DFT results

Compound & Symmetry & Method & Result \\
\hline
LaCu9Zn2 & I41/amd & r²SCAN & EFG Vzz (La) 0.84 ×10²¹ V/m²; ηQ(La) 0.00; La quadrupolar coupling constant CQ (absolute value) 4.19 MHz; La NQR frequency ν_NQR (highest line) 0.897 MHz; EFG Vzz (Zn) -2.39 ×10²¹ V/m²; ηQ(Zn) 0.53 \\
Mn3Ru3ZnP4 & P-6m2, no. 187 & r²SCAN & EFG Vzz (Mn) -3.53 ×10²¹ V/m²; ηQ(Mn) 0.92; Mn quadrupolar coupling constant CQ (absolute value) 28.1 MHz; Mn NQR frequency ν_NQR (highest line) 7.55 MHz; EFG Vzz (Ru) -7.38 ×10²¹ V/m²; ηQ(Ru) 0.96 \\
Y2Pt3AuAl4 & P-4m2, no. 115 & r²SCAN & EFG Vzz (Y) 4.66 ×10²¹ V/m²; ηQ(Y) 0.15 \\
(O2)Bi2F7 & C2/m, no. 12 & r2SCAN+rVV10 & EFG Vzz (Bi) 14.6 ×10²¹ V/m²; ηQ(Bi) 0.34; Bi quadrupolar coupling constant CQ (absolute value) 149 MHz; Bi NQR frequency ν_NQR (highest line) 24.6 MHz; EFG Vzz (O) 11.8 ×10²¹ V/m²; ηQ(O) 0.61 \\
Sr2InMoO6 & P21/c, no. 14 & r2SCAN+U & EFG Vzz (Sr) -4.95 ×10²¹ V/m²; ηQ(Sr) 0.33; Sr quadrupolar coupling constant CQ (absolute value) 36.5 MHz; Sr NQR frequency ν_NQR (highest line) 6.03 MHz; EFG Vzz (In) 7.37 ×10²¹ V/m²; ηQ(In) 0.23 \\
Ba5RhAu2 & C2/c & r²SCAN & EFG Vzz (Rh) 2.58 ×10²¹ V/m²; ηQ(Rh) 0.71 \\
BaAu2SnBi & I-4m2, no. 119 & r2SCAN+rVV10 & EFG Vzz (Bi) -42.0 ×10²¹ V/m²; ηQ(Bi) 0.00; Bi quadrupolar coupling constant CQ (absolute value) 429 MHz; Bi NQR frequency ν_NQR (highest line) 71.5 MHz \\
VRh3Pt2 & Cmmm, no. 65 & r²SCAN & EFG Vzz (V) 0.54 ×10²¹ V/m²; V quadrupolar coupling constant CQ (absolute value) 0.685 MHz; V NQR frequency ν_NQR (highest line) 0.147 MHz \\
CaLa2SiN & P4/mmm & r²SCAN & EFG Vzz (Ca) -8.25 ×10²¹ V/m²; ηQ(Ca) 0.00; Ca quadrupolar coupling constant CQ (absolute value) 8.14 MHz; Ca NQR frequency ν_NQR (highest line) 1.74 MHz; EFG Vzz (La) -28.8 ×10²¹ V/m²; ηQ(La) 0.02 \\
La3CoSn2 & Pnma, no. 62 & r²SCAN & EFG Vzz (Co) 6.86 ×10²¹ V/m²; ηQ(Co) 0.01; Co quadrupolar coupling constant CQ (absolute value) 69.7 MHz; Co NQR frequency ν_NQR (highest line) 14.9 MHz \\
C21H14IN & P-1, no. 2 & r2SCAN+rVV10 & EFG Vzz (N) -7.76 ×10²¹ V/m²; ηQ(N) 0.12; N quadrupolar coupling constant CQ (absolute value) 3.83 MHz; N NQR frequency ν_NQR (highest line) 2.99 MHz; EFG Vzz (I) 108 ×10²¹ V/m²; ηQ(I) 0.10 \\
Na2SrTa2O7 & I4/mmm, no. 139 & r²SCAN & EFG Vzz (Na) -1.14 ×10²¹ V/m²; ηQ(Na) 0.00; Na quadrupolar coupling constant CQ (absolute value) 2.87 MHz; Na NQR frequency ν_NQR (highest line) 1.43 MHz; EFG Vzz (Sr) 1.62 ×10²¹ V/m²; ηQ(Sr) 0.00 \\
AuRhSnSe3 & Cmcm, no. 63 & r²SCAN & EFG Vzz (Rh) 4.92 ×10²¹ V/m²; ηQ(Rh) 0.18; EFG Vzz (Sn) -13.9 ×10²¹ V/m²; ηQ(Sn) 0.62 \\
HfZrBiP & P-3m1, no. 164 & r²SCAN & EFG Vzz (Hf) -4.63 ×10²¹ V/m²; ηQ(Hf) 0.00; Hf quadrupolar coupling constant CQ (absolute value) 377 MHz; Hf NQR frequency ν_NQR (highest line) 80.8 MHz; EFG Vzz (Zr) -1.05 ×10²¹ V/m²; ηQ(Zr) 0.00 \\
CuCrTaO6 & P42nm, no. 102 & r2SCAN+U & EFG Vzz (Cu) -0.21 ×10²¹ V/m²; ηQ(Cu) 0.89; Cu quadrupolar coupling constant CQ (absolute value) 1.10 MHz; Cu NQR frequency ν_NQR (highest line) 0.620 MHz; EFG Vzz (Cr) -7.07 ×10²¹ V/m²; ηQ(Cr) 0.53 \\
Hg3Ta2(SO4)F10 & Fdd2, no. 43 & r2SCAN+rVV10 & EFG Vzz (Ta) 16.8 ×10²¹ V/m²; ηQ(Ta) 0.17; Ta quadrupolar coupling constant CQ (absolute value) 1289 MHz; Ta NQR frequency ν_NQR (highest line) 275 MHz; EFG Vzz (S) -2.82 ×10²¹ V/m² \\
WO3 & R-3c & r²SCAN & EFG Vzz (W) -0.75 ×10²¹ V/m²; ηQ(W) 0.00; EFG Vzz (O) 3.02 ×10²¹ V/m²; ηQ(O) 0.02; O quadrupolar coupling constant CQ (absolute value) 1.87 MHz; O NQR frequency ν_NQR (highest line) 0.561 MHz \\
La2Pt3Al4Ge & P-4m2, no. 115 & r²SCAN & EFG Vzz (La) 6.83 ×10²¹ V/m²; ηQ(La) 0.99; La quadrupolar coupling constant CQ (absolute value) 34.0 MHz; La NQR frequency ν_NQR (highest line) 6.52 MHz; EFG Vzz (Ge) -14.7 ×10²¹ V/m²; ηQ(Ge) 0.00 \\
Hf2FeRu & P4/mmm, no. 123 & r²SCAN & EFG Vzz (Hf) 6.09 ×10²¹ V/m²; ηQ(Hf) 0.91; Hf quadrupolar coupling constant CQ (absolute value) 497 MHz; Hf NQR frequency ν_NQR (highest line) 96.9 MHz; EFG Vzz (Fe) -0.02 ×10²¹ V/m² \\
Mn2Co2Ir2GaAl & P-4m2 & r²SCAN & EFG Vzz (Co) 0.63 ×10²¹ V/m²; ηQ(Co) 0.89; Co quadrupolar coupling constant CQ (absolute value) 6.44 MHz; Co NQR frequency ν_NQR (highest line) 1.26 MHz; EFG Vzz (Ga) 1.56 ×10²¹ V/m²; ηQ(Ga) 0.13 \\
Pd2AgSb2 & C2/m, no. 12 & r²SCAN & EFG Vzz (Pd) 2.36 ×10²¹ V/m²; ηQ(Pd) 0.69; Pd quadrupolar coupling constant CQ (absolute value) 37.6 MHz; Pd NQR frequency ν_NQR (highest line) 10.5 MHz; EFG Vzz (Ag) 5.92 ×10²¹ V/m²; ηQ(Ag) 0.81 \\
Sr2Pd3Sn & R-3m & r²SCAN & EFG Vzz (Sr) 2.53 ×10²¹ V/m²; ηQ(Sr) 0.00; Sr quadrupolar coupling constant CQ (absolute value) 18.6 MHz; Sr NQR frequency ν_NQR (highest line) 3.11 MHz; EFG Vzz (Pd) -7.33 ×10²¹ V/m²; ηQ(Pd) 0.20 \\
Sr4RhAg & C2/c, no. 15 & r²SCAN & EFG Vzz (Rh) -6.17 ×10²¹ V/m²; ηQ(Rh) 0.43; EFG Vzz (Ag) 4.55 ×10²¹ V/m²; ηQ(Ag) 0.18 \\
Ba6AgAu5 & Immm, no. 71 & r²SCAN & EFG Vzz (Ag) 0.49 ×10²¹ V/m²; ηQ(Ag) 0.76 \\